Computed values

- RbIn3Cr2O8(OH)6 [R-3m]: r2SCAN CBM effective mass 8.30 mₑ
- C2H6N8O4 [P-1]: r2SCAN+rVV10 CBM effective mass 7.70 mₑ
- C10H8N2O7P2Sn3 [P-1]: r2SCAN+rVV10 CBM effective mass 4.00 mₑ
- C11H14BrNO3 [P2_1]: r2SCAN+rVV10 CBM effective mass 14.00 mₑ
- hafnia [Pbcn], +1.5% uniaxial strain along [001], other dimensions held: HSE06 CBM effective mass 0.93 mₑ
- B4PN3 [Imm2]: r2SCAN+rVV10 CBM effective mass 0.45 mₑ
- Na3Tl(NO3)4 [R32]: r2SCAN CBM effective mass 6.20 mₑ
- NaAlSe2 [I-42d]: r2SCAN CBM effective mass 0.24 mₑ
- Pb2MgZnTe4 [Pm]: TASK CBM effective mass 0.57 mₑ
- BaZn2H6 [C2/m]: r2SCAN CBM effective mass 0.41 mₑ
- Zn2CrAl3O8 [R-3m]: revTPSS (remark: doubtful) CBM effective mass 1.05 mₑ
- K2Zn(NH2)4 [P-1]: r2SCAN CBM effective mass 0.46 mₑ
- Ba3As4O [P2_1/c]: r2SCAN+rVV10 CBM effective mass 0.87 mₑ
- C5H11KO8S [P21]: r2SCAN+rVV10 CBM effective mass 1.10 mₑ
- CaZnOTe [P6_3mc]: MS0 CBM effective mass 0.24 mₑ
- KNa2Pu2O7 [Cmcm]: r2SCAN CBM effective mass 4.00 mₑ
- CsKAsP2 [Fmmm]: r2SCAN+rVV10 CBM effective mass 0.43 mₑ
- Sr3Sc2O6 [I4/mmm]: WC CBM effective mass 1.31 mₑ
- RbSbCl2F2 [P2/c]: r2SCAN+rVV10 CBM effective mass 1.20 mₑ
- Tl3ScPu2Te6 [C2/m]: r2SCAN+rVV10 CBM effective mass 10.00 mₑ